## tetragonal In$_{6}$AlSb$_{7}$ in I-4m2
PET-MAD-S 1.6 (machine-learned potential) results
frequency of the lowest Γ-point optical mode (negative values denote imaginary frequencies): 30.20 cm^-1
orientation-averaged phonon thermal conductivity at 300 K: 10.15 W/m-K
lattice contribution to the thermal conductivity normal to the c axis at 300 K: 11.63 W/m-K
average κ$_{L}$ at 300 K (isotopically pure): 10.20 W/m-K

## K2Li2ThS4 in C2/m
SevenNet-l3i5 (machine-learned potential) results
frequency of the lowest Γ-point optical mode (negative values denote imaginary frequencies): 58.70 cm^-1

## Bi2Te3-type In2Te3 in R-3m
optB88-vdW results
frequency of the lowest Γ-point optical mode (negative values denote imaginary frequencies): -29.53 cm^-1

## Ag6TeSe6 in R-3m
PBEsol results
frequency of the lowest Γ-point optical mode (negative values denote imaginary frequencies): 11.19 cm^-1

## tetragonal SrMg$_{2}$SnSi in I4mm
PET-OMAD-S (machine-learned potential) results
frequency of the lowest Γ-point optical mode (negative values denote imaginary frequencies): 84.03 cm^-1

## SrGeTe2 in R-3m
PBEsol results
frequency of the lowest Γ-point optical mode (negative values denote imaginary frequencies): 68.54 cm^-1
one-third of the trace of the high-frequency dielectric tensor: 12.97
direction-averaged n(0): 3.602

## trigonal Te$_{4}$As$_{3}$PI$_{4}$ in P3m1
rVV10 results
frequency of the lowest Γ-point optical mode (negative values denote imaginary frequencies): 59.04 cm^-1

## orthorhombic Rb$_{2}$AuCl in Cmcm, -1.2% uniaxial deformation along [010]
HSE06 results
frequency of the lowest Γ-point optical mode (negative values denote imaginary frequencies): 24.60 cm^-1

## tetragonal Ti$_{3}$Zn$_{2}$Sn in P4/mmm, using the Ti$_{3}$Zn$_{2}$Ga cell parameters
HSEsol results
frequency of the lowest Γ-point optical mode (negative values denote imaginary frequencies): 99.45 cm^-1

## tetragonal Rb$_{2}$SCl$_{4}$IBr in I4mm
PBEsol results
frequency of the lowest Γ-point optical mode (negative values denote imaginary frequencies): 18.48 cm^-1

## Nb5Pd in Cmmm, +1% biaxial strain in the (010) plane
PET-OMat-S (machine-learned potential) results
frequency of the lowest Γ-point optical mode (negative values denote imaginary frequencies): 111.1 cm^-1

## hexagonal VSe in P6$_{3}$/mmc, +2% strain along [0001], no Poisson relaxation
PBEsol results
remark: not the ground state
frequency of the lowest Γ-point optical mode (negative values denote imaginary frequencies): 128.9 cm^-1

## tetragonal TiPd$_{2}$ in I4/mmm, +3% strain along [100], no Poisson relaxation
PBEsol results
frequency of the lowest Γ-point optical mode (negative values denote imaginary frequencies): 129.8 cm^-1

## cubic MnNi$_{2}$ in Fd-3m
PET-OMat-S (machine-learned potential) results
remark: not the ground state
frequency of the lowest Γ-point optical mode (negative values denote imaginary frequencies): 28.61 cm^-1

## rhombohedral ZnAl$_{2}$GeO$_{6}$ in R3
PBEsol results
frequency of the lowest Γ-point optical mode (negative values denote imaginary frequencies): 131.0 cm^-1
one-third of the trace of the high-frequency dielectric tensor: 3.878
direction-averaged n(0): 1.969
double refraction (n$_{e}$ − n$_{o}$): -0.031

## rhombohedral BeZn$_{4}$S$_{4}$Te in R3m, -3.6% strain along [11-20], no Poisson relaxation
r2SCAN results
frequency of the lowest Γ-point optical mode (negative values denote imaginary frequencies): 35.44 cm^-1